DFT results

Formula	Symmetry	measured	Functional	Result
In3GaAl2Sb6	Pmm2	-	r2SCAN	frequency of the lowest Γ-point optical mode (negative values denote imaginary frequencies) 36.37 cm^-1; average linear thermal expansion coefficient at room temperature 5.160 ppm/°C; Grüneisen constant γ at room temperature 0.624; Cp(300 K) 284.6 J/(mol K); S_298.15 470.4 J/(mol K)
orthorhombic GaAl5P3Sb3	Pmm2	-	PET-OMAD-S (machine-learned potential)	frequency of the lowest Γ-point optical mode (negative values denote imaginary frequencies) 45.01 cm^-1; average linear thermal expansion coefficient at room temperature 3.260 ppm/°C; Grüneisen constant γ at room temperature 0.412; Cp(300 K) 265.1 J/(mol K); S_298.15 350.2 J/(mol K)
orthorhombic Ba3SSe2	Immm	-	r2SCAN	frequency of the lowest Γ-point optical mode (negative values denote imaginary frequencies) 68.16 cm^-1; average linear thermal expansion coefficient at room temperature 13.03 ppm/°C; Grüneisen constant γ at room temperature 1.395; Cp(300 K) 148.38 J/(mol K); S_298.15 262.86 J/(mol K)
Mg3Zr	P4/mmm	-	PBEsol	frequency of the lowest Γ-point optical mode (negative values denote imaginary frequencies) 137.0 cm^-1; average linear thermal expansion coefficient at room temperature 14.57 ppm/°C; Grüneisen constant γ at room temperature 1.262; Cp(300 K) 96.44 J/(mol K); S_298.15 123.28 J/(mol K)
trigonal Sr3SSe2	P-3m1	-	PET-OMAD-S (machine-learned potential)	frequency of the lowest Γ-point optical mode (negative values denote imaginary frequencies) 78.87 cm^-1; average linear thermal expansion coefficient at room temperature 14.23 ppm/°C; in-plane (⊥ c) coefficient of linear thermal expansion at room temperature 12.72 ppm/°C; c-axis coefficient of thermal expansion (CTE) at room temperature 17.26 ppm/°C; Grüneisen constant γ at room temperature 1.459; Cp(300 K) 147.24 J/(mol K)
tetragonal GaAl4As5	I-4m2	-	r2SCAN	frequency of the lowest Γ-point optical mode (negative values denote imaginary frequencies) 67.11 cm^-1; average linear thermal expansion coefficient at room temperature 4.219 ppm/°C; Grüneisen constant γ at room temperature 0.594; Cp(300 K) 222.2 J/(mol K); S_298.15 283.0 J/(mol K)
SrCuAs	P63/mmc	-	PET-OMAD-S (machine-learned potential)	frequency of the lowest Γ-point optical mode (negative values denote imaginary frequencies) 78.56 cm^-1; average linear thermal expansion coefficient at room temperature 16.74 ppm/°C; Grüneisen constant γ at room temperature 1.561; Cp(300 K) 73.83 J/(mol K); S_298.15 114.90 J/(mol K)
hexagonal potassium arsenide (K3As)	P63/mmc	-	PET-OMAD-S (machine-learned potential)	frequency of the lowest Γ-point optical mode (negative values denote imaginary frequencies) 45.22 cm^-1; average linear thermal expansion coefficient at room temperature 40.06 ppm/°C; in-plane (⊥ c) coefficient of linear thermal expansion at room temperature 45.63 ppm/°C; c-axis coefficient of thermal expansion (CTE) at room temperature 28.92 ppm/°C; Grüneisen constant γ at room temperature 1.443; Cp(300 K) 103.16 J/(mol K)
orthorhombic Hf3ZrC4	Pmmm	-	PET-OMAD-S (machine-learned potential)	frequency of the lowest Γ-point optical mode (negative values denote imaginary frequencies) 122.1 cm^-1; average linear thermal expansion coefficient at room temperature 6.033 ppm/°C; Grüneisen constant γ at room temperature 1.574; Cp(300 K) 154.24 J/(mol K); S_298.15 160.08 J/(mol K)
Ca3NF3	Pm-3m	-	PET-OMAD-S (machine-learned potential)	frequency of the lowest Γ-point optical mode (negative values denote imaginary frequencies) 147.5 cm^-1; average linear thermal expansion coefficient at room temperature 13.01 ppm/°C; Grüneisen constant γ at room temperature 1.320; Cp(300 K) 154.56 J/(mol K); S_298.15 167.16 J/(mol K)
cubic SnCoGe	F-43m	-	PBEsol	frequency of the lowest Γ-point optical mode (negative values denote imaginary frequencies) 154.8 cm^-1; average linear thermal expansion coefficient at room temperature 13.53 ppm/°C; Grüneisen constant γ at room temperature 2.067; Cp(300 K) 74.16 J/(mol K); S_298.15 107.34 J/(mol K)
cubic TaWTiRu	F-43m	-	PBEsol	frequency of the lowest Γ-point optical mode (negative values denote imaginary frequencies) 159.3 cm^-1; average linear thermal expansion coefficient at room temperature 6.458 ppm/°C; Grüneisen constant γ at room temperature 1.871; Cp(300 K) 95.64 J/(mol K); S_298.15 126.08 J/(mol K)
cubic Tl2NaRhF6	Fm-3m	-	PBEsol	frequency of the lowest Γ-point optical mode (negative values denote imaginary frequencies) 38.14 cm^-1; average linear thermal expansion coefficient at room temperature 33.52 ppm/°C; Grüneisen constant γ at room temperature 2.098; Cp(300 K) 235.2 J/(mol K); S_298.15 354.5 J/(mol K)
monoclinic Sc2InGaN4	P2/m	-	r2SCAN	frequency of the lowest Γ-point optical mode (negative values denote imaginary frequencies) 78.94 cm^-1; average linear thermal expansion coefficient at room temperature 10.61 ppm/°C; Grüneisen constant γ at room temperature 2.294; Cp(300 K) 161.12 J/(mol K); S_298.15 155.52 J/(mol K)
monoclinic Ga4N3P	Cm	-	r2SCAN	frequency of the lowest Γ-point optical mode (negative values denote imaginary frequencies) 97.38 cm^-1; average linear thermal expansion coefficient at room temperature 4.631 ppm/°C; Grüneisen constant γ at room temperature 0.867; Cp(300 K) 154.08 J/(mol K); S_298.15 154.32 J/(mol K)
trigonal tellurium (Te)	P3121	linear thermal expansion coefficient 16.7 10⁻⁶/K (273 to 373 K), linear thermal expansion coefficient 27.2 10⁻⁶/K (A8, in the basal plane), Grüneisen parameter 0.92 (298 K), heat capacity 25.6 J/(mol K) (γ-Se type), standard entropy 50 J/(mol K) (trigonal)	r2SCAN	frequency of the lowest Γ-point optical mode (negative values denote imaginary frequencies) 82.21 cm^-1; average linear thermal expansion coefficient at room temperature 29.07 ppm/°C; in-plane (⊥ c) coefficient of linear thermal expansion at room temperature 47.53 ppm/°C; Grüneisen constant γ at room temperature 0.985; Cp(300 K) 25.14 J/(mol K); S_298.15 50.63 J/(mol K)